When rhombohedral FeVF₆ in R-3 (transition: Curie) is calculated with r2SCAN+U fit to orders, Monte Carlo, the Curie temperature from exchange parameters fitted to energies of magnetic configurations is 151 K.